First-principles data

Au3Bi5Sb (P31m); r2SCAN+rVV10; lightness in the CIE L*a*b* color space 93; CIE a* -1; b* 0.00; metric chroma C*$_{ab}$ 1
La$_2$NiSe (Cmcm, #63); r2SCAN+rVV10; lightness in the CIE L*a*b* color space 73; CIE a* 0.00; b* 6; metric chroma C*$_{ab}$ 6
NiCu$_{15}$ (P$\bar{6}$m2, #187); r2SCAN; lightness in the CIE L*a*b* color space 85; CIE a* 1; b* 5; metric chroma C*$_{ab}$ 5
LaMgPtZn$_2$ (Imm2, #44); r2SCAN; lightness in the CIE L*a*b* color space 82; CIE a* -1; b* 8; metric chroma C*$_{ab}$ 9
Mg$_2$AuGa (P2$_1$/m, #11); r2SCAN; lightness in the CIE L*a*b* color space 85; CIE a* -1; b* 1; metric chroma C*$_{ab}$ 1
Pd$_5$Pt$_6$Cu (Immm, #71); r2SCAN; lightness in the CIE L*a*b* color space 89; CIE a* 0.00; b* 4; metric chroma C*$_{ab}$ 4
Zr$_6$C$_4$As (Cmcm, #63); r2SCAN; lightness in the CIE L*a*b* color space 72; CIE a* 0.00; b* 0.00; metric chroma C*$_{ab}$ 1
Ti3N (R-3c); r2SCAN; lightness in the CIE L*a*b* color space 78; CIE a* -3; b* 5; metric chroma C*$_{ab}$ 6
YbGaAl (P6$_3$/mmc, #194); r2SCAN; lightness in the CIE L*a*b* color space 78; CIE a* 2; b* 2; metric chroma C*$_{ab}$ 2
Hf$_3$Ga$_2$Al$_2$ (Immm, #71); r2SCAN; lightness in the CIE L*a*b* color space 76; CIE a* -1; b* 1; metric chroma C*$_{ab}$ 2
V$_4$Mn$_5$Fe (P4/mmm, #123); r2SCAN; lightness in the CIE L*a*b* color space 74; CIE a* 0.00; b* -2; metric chroma C*$_{ab}$ 2